## Ba2PtO4 (Cmmm, #65)
SG4 results
volume of the unit cell (Z = 2): 266.7 Å³

## KLaCo3Ge3 (P4/nmm, #129)
r2SCAN+rVV10 results
volume of the unit cell: 303.2 Å³
number of atoms in the cell: 16
volume per atom: 18.95 Å³

## SnO2 (P6222, #180)
PBEsol results
volume of the unit cell (9 atoms): 203.5 Å³

## YLuO3 (R32, #155)
PET-OMat-S (machine-learned potential) results
volume of the unit cell (hexagonal axes): 424.6 Å³
number of formula units Z: 6
volume per atom: 14.15 Å³

## HfS2 (P63/mmc, #194)
r2SCAN+rVV10 results
volume of the unit cell: 147.2 Å³
number of atoms in the cell: 6

## HfTiNiSi2 (Pmc21, #26)
MACE-MPA-0 (machine-learned potential) results
volume of the unit cell (Z = 2): 147.1 Å³
volume per atom: 14.71 Å³

## Sc2Zr3Zn2 (R3m)
PET-MAD-S 1.6 (machine-learned potential) results
volume of the unit cell (hexagonal axes): 437.3 Å³
number of atoms in the cell: 21
volume per atom: 20.82 Å³

## NaLuS2 (R-3m)
r2SCAN results
volume of the unit cell (hexagonal axes, Z = 3): 259.4 Å³

## CsRbLi2BrCl3 (Cm, #8)
PBEsol results
volume of the unit cell: 459.1 Å³
number of formula units Z: 2
volume per atom: 28.69 Å³

## CdZn7O8 (P3m1, #156)
HSE06 results
volume of the unit cell: 198.9 Å³
number of atoms in the cell: 16
volume per atom: 12.43 Å³

## NbSiC2 (R3m, #160)
LDA results
volume of the unit cell (hexagonal axes, Z = 3): 143.0 Å³
volume per atom: 11.91 Å³

## GaAl2PAs2 (I-4m2, #119)
GFN1-xTB (tight binding) results
volume of the unit cell: 266.1 Å³
number of atoms in the cell: 12
volume per atom: 22.17 Å³

## ZrPd3 (Pm-3m, #221)
PBEsol results
volume of the unit cell (4 atoms): 62.52 Å³

## Ag3WO3F3 (R3, #146)
TM results
volume of the unit cell (hexagonal axes): 405.8 Å³
number of atoms in the cell: 30

## Ti6PdN (P-1)
r2SCAN results
volume of the unit cell: 121.0 Å³
number of atoms in the cell: 8

## TcClF3 (P-1, #2)
r2SCAN+rVV10 results
volume of the unit cell (10 atoms): 163.0 Å³

## tetragonal CoSe
r2SCAN results
volume of the unit cell: 79.76 Å³
number of atoms in the cell: 4

## cubic SrMoO3 (Pm-3m, #221)
PET-OMAD-S (machine-learned potential) results
volume of the unit cell (5 atoms): 61.81 Å³

## Ga(CO3)F (P63/m, #176)
r2SCAN+rVV10 results
volume of the unit cell: 151.8 Å³
number of atoms in the cell: 12

## MgIrO4 (P21/c)
r2SCAN results
volume of the unit cell: 129.5 Å³
number of atoms in the cell: 12

## antifluorite K2Se
PBEsol results
volume of the unit cell: 436.2 Å³
number of atoms in the cell: 12

## CdZn3O4 (P-43m, #215)
SevenNet-l3i5 (machine-learned potential) results
volume of the unit cell: 107.7 Å³
number of formula units Z: 1

## Ta2CTe2 (P-3m1, #164)
vdW-DF-cx results
volume of the unit cell (Z = 1): 96.00 Å³

## C4H16Cl6N2Pt (Immm, #71)
HSE06+D3 results
volume of the unit cell (Z = 2): 780.2 Å³